DFT results

Calculations on orthorhombic As₂Sc₂SeZr in Immm with r2SCAN+rVV10 yield a G of 61 GPa and a tensile modulus of 153 GPa.
Calculations on MgCdSeS in P3m1 with r2SCAN+rVV10 yield a G of 17 GPa and a tensile modulus of 45 GPa.
With r2SCAN, we obtain for orthorhombic B₄Cr₄Ga in Pmmn a G of 178 GPa and a tensile modulus of 425 GPa.
With r2SCAN+rVV10, we obtain for monoclinic S₂Se₃Y₄ in C2/m a G of 37.1 GPa, a tensile modulus of 92.7 GPa, a Poisson ratio of 0.25, a mass density of 4.80 g/cm3, a bulk modulus of 61.1 GPa and a universal anisotropy of 1.1.
Calculations on monoclinic Ga₃Hf₂Ir in Cm with r2SCAN yield a G of 59.8 GPa, a tensile modulus of 158 GPa, a Poisson ratio of 0.32, a mass density of 12.4 g/cm3, a bulk modulus of 148 GPa and a universal anisotropy of 0.31.
With r2SCAN+rVV10, we obtain for triclinic C₁₀H₂₂Br₂N₄O₂ in P-1 a G of 7.6 GPa, a tensile modulus of 20.0 GPa, a Poisson ratio of 0.32, a mass density of 1.85 g/cm3, a bulk modulus of 17.7 GPa and a universal anisotropy of 1.7.
With r2SCAN, we obtain for Sr5YO6 in C2/m a G of 65 GPa and a tensile modulus of 160 GPa.
With r2SCAN, we obtain for tetragonal As₂LaNiRh in P4/nmm a G of 63.2 GPa, a tensile modulus of 164 GPa, a Poisson ratio of 0.30, a mass density of 8.47 g/cm3, a bulk modulus of 133 GPa and a universal anisotropy of 0.24.